DFT results

According to PET-OMAD-S (machine-learned potential), SrGaSi (space group P-6m2, No. 187) has a cell volume V (Z = 1) of 69.35 Å³ and a volume per atom of 23.12 Å³. At the PBE+U level, Co2ZrO5 (space group Cmcm, No. 63) shows a cell volume V of 395.8 Å³ and a number of formula units Z of 4. According to DFT-HSE06, WPd2In (space group P4/mmm, No. 123) has a cell volume V (4 atoms) of 64.23 Å³. At the DFT-r2SCAN level, Cu2HgCl2Br2 (space group C2, No. 5) shows a cell volume V (Z = 2) of 362.0 Å³. According to PET-OMat-S+D3(BJ) (machine-learned potential), Cd5Hg2S6Se (space group R3m, No. 160) has a cell volume V (hexagonal axes) of 1087 Å³ and a number of atoms in the cell of 42. At the DFT-r2SCAN level, Hf2MnRu3 (space group R-3m, No. 166) shows a cell volume V (hexagonal axes, Z = 3) of 287.4 Å³. At the AM05 level, LaBiAl2O6 (space group P4/mmm) shows a cell volume V of 107.1 Å³ and a number of formula units Z of 1. At the SevenNet-0 (machine-learned potential) level, Cs2LiSbBr6 (space group P4/mmm, No. 123) shows a cell volume V (10 atoms) of 374.8 Å³. At the DFT-r2SCAN level, Ba2Ti2Te5 (space group Pm) shows a cell volume V (Z = 4) of 1242 Å³. At the revPBE level, Hf2Si2PI (space group P4mm, No. 99) shows a cell volume V (Z = 1) of 125.3 Å³. According to DFT-r2SCAN, CsSe3 (space group P-1, No. 2) has a cell volume V (16 atoms) of 583.4 Å³ and a volume per atom of 36.46 Å³. According to r2SCAN+rVV10, Cs2HfBi2 (space group Ibam) has a cell volume V (Z = 4) of 954.6 Å³. At the DFT-r2SCAN level, La2Ag2Al (space group C2/m, No. 12) shows a cell volume V (20 atoms) of 524.0 Å³ and a volume per atom of 26.20 Å³. According to DFT-r2SCAN, WPd6Zn (space group P4/mmm, No. 123) has a cell volume V of 117.5 Å³ and a number of formula units Z of 1. According to DFT-r2SCAN, BaPbLa2Ga2O8 (space group P21, No. 4) has a cell volume V of 431.5 Å³ and a number of atoms in the cell of 28. At the GFN1-xTB (tight binding) level, MgPb3Se2Te2 (space group R3m) shows a cell volume V (hexagonal axes, Z = 3) of 628.8 Å³. At the r2SCAN+U level, FeIn(BO3)2 (space group R-3, No. 148) shows a cell volume V (hexagonal axes) of 292.2 Å³ and a number of atoms in the cell of 30. At the DFT-PBEsol level, TaTi6Nb5Al12 (space group I4mm, No. 107) shows a cell volume V (48 atoms) of 772.8 Å³. At the EAM (force field) level, TiW5 (space group Cmmm, No. 65) shows a cell volume V of 193.4 Å³ and a number of formula units Z of 2. According to DFT-r2SCAN, La(CN2)F (space group Cmcm) has a cell volume V (Z = 4) of 265.6 Å³. According to MACE-MPA-0 (machine-learned potential), LaYSc2Ge2O10 (space group C2, No. 5) has a cell volume V of 429.6 Å³, a number of atoms in the cell of 32 and a volume per atom of 13.43 Å³. At the DFT-r2SCAN level, In4GaScN6 (space group Pmm2, No. 25) shows a cell volume V of 176.3 Å³ and a number of atoms in the cell of 12. According to r2SCAN+U, Bi2ZnFeO6 (space group R3, No. 146) has a cell volume V (hexagonal axes) of 380.7 Å³, a number of formula units Z of 3 and a volume per atom of 12.69 Å³. At the r2SCAN+rVV10 level, Zn4MnSe4Te (space group I-4, No. 82) shows a cell volume V of 480.0 Å³ and a number of atoms in the cell of 20. According to DFT (LDA), delafossite CuGaO2 (space group R-3m, No. 166) has a cell volume V (hexagonal axes) of 128.7 Å³, a number of formula units Z of 3 and a volume per atom of 10.73 Å³. At the DFT-PBE level, Zn2LaCP (space group P4mm, No. 99) shows a cell volume V (Z = 1) of 92.88 Å³. At the r2SCAN+rVV10 level, Mg10Sb2Te7 (space group R-3m, No. 166) shows a cell volume V (hexagonal axes, 57 atoms) of 1488 Å³ and a volume per atom of 26.11 Å³. At the DFT-r2SCAN level, ZrNb3N6 (space group P21/m, No. 11) shows a cell volume V of 219.8 Å³, a number of formula units Z of 2 and a volume per atom of 10.99 Å³. At the DFT-PBE level, VP2O7 (space group Fdd2, No. 43) shows a cell volume V (Z = 8) of 1086 Å³. At the DFT-r2SCAN level, BaTi3Ga5 (space group P21/m, No. 11) shows a cell volume V (Z = 8) of 1444 Å³. According to DFT-r2SCAN, V4Pd5 (space group I4/mmm) has a cell volume V (Z = 2) of 259.9 Å³. According to MACE-MPA-0 (machine-learned potential), GdSiO (space group R-3m, No. 166) has a cell volume V (hexagonal axes) of 319.7 Å³ and a number of atoms in the cell of 18.